Calculated properties

## FrZn2HP2O8 [Cmce, orthorhombic]
r²SCAN results
convex hull distance ΔE_hull: 0.0 meV/atom
mass per unit volume: 4.35 g/cm3
E_form (SOC): -2.136 eV per atom

## Ca2ScNpN4 [P2/m, monoclinic]
r²SCAN results
convex hull distance ΔE_hull: 22 meV/atom
cohesion energy: 5.59 eV per atom
mass per unit volume: 6.26 g/cm3
E_form (SOC): -1.642 eV per atom

## MnH2CPO6 [C2/m, monoclinic]
r²SCAN+U results
convex hull distance ΔE_hull: 25 meV/atom
mass per unit volume: 2.81 g/cm3

## NaUO2(AsO4) [P-1, triclinic]
r²SCAN results
convex hull distance ΔE_hull: 0.0 meV/atom
cohesion energy: 5.35 eV per atom
mass per unit volume: 4.99 g/cm3
E_form (SOC): -2.420 eV per atom

## LaSe2F [C2/m]
r²SCAN results
convex hull distance ΔE_hull: 74 meV/atom
cohesion energy: 4.91 eV per atom
mass per unit volume: 5.72 g/cm3

## BaGeTeO6 [P312, trigonal]
r²SCAN results
convex hull distance ΔE_hull: 0.0 meV/atom
cohesion energy: 4.76 eV per atom
mass per unit volume: 5.44 g/cm3
E_form (SOC): -1.952 eV per atom

## CaB3O5(OH) [Pna21]
r²SCAN results
convex hull distance ΔE_hull: 0.0 meV/atom
cohesion energy: 6.26 eV per atom
mass per unit volume: 2.74 g/cm3
observed: CaB3O5(OH) (fabianite, P21/c): density 2.788 g/cm³ (calculated from lattice constants, X-ray cell)

## antifluorite K2S
r²SCAN+rVV10 results
convex hull distance ΔE_hull: 0.0 meV/atom
cohesion energy: 2.91 eV per atom
mass per unit volume: 1.84 g/cm3
observed: cohesive energy 2.89 eV per atom (heats of formation), density 1.805 g/cm³ (C1 (antifluorite))

## AgCrSnS3 [Cmcm, orthorhombic]
r²SCAN results
convex hull distance ΔE_hull: 54 meV/atom
cohesion energy: 3.68 eV per atom
mass per unit volume: 4.91 g/cm3
E_form (SOC): -0.601 eV per atom

## CsKRhCl6 [P312, trigonal]
r²SCAN+rVV10 results
convex hull distance ΔE_hull: 130 meV/atom
cohesion energy: 3.12 eV per atom
mass per unit volume: 2.62 g/cm3

## GaHfF5 [C2/c, monoclinic]
r²SCAN results
convex hull distance ΔE_hull: 158 meV/atom
cohesion energy: 5.25 eV per atom
mass per unit volume: 4.68 g/cm3
E_form (SOC): -3.303 eV per atom

## KTl3Be2F8 [P-3m1]
r²SCAN results
convex hull distance ΔE_hull: 14 meV/atom
cohesion energy: 4.35 eV per atom
mass per unit volume: 5.92 g/cm3
E_form (SOC): -2.754 eV per atom

## ordered BeI1.5Cl0.5 [Cm, monoclinic]
r²SCAN+rVV10 results
convex hull distance ΔE_hull: 29 meV/atom
cohesion energy: 3.13 eV per atom
mass per unit volume: 3.73 g/cm3
E_form (SOC): -0.871 eV per atom

## Rb2MoSe4 [Pnma]
r²SCAN+rVV10 results
convex hull distance ΔE_hull: 0.0 meV/atom
cohesion energy: 3.62 eV per atom
mass per unit volume: 4.23 g/cm3

## LiVCl2F4 [I4/mmm, tetragonal]
r²SCAN+rVV10 results
convex hull distance ΔE_hull: 56 meV/atom
cohesion energy: 4.10 eV per atom
mass per unit volume: 2.52 g/cm3

## FrCuF5 [Immm, orthorhombic]
r²SCAN results
convex hull distance ΔE_hull: 4 meV/atom
mass per unit volume: 5.36 g/cm3
E_form (SOC): -1.877 eV per atom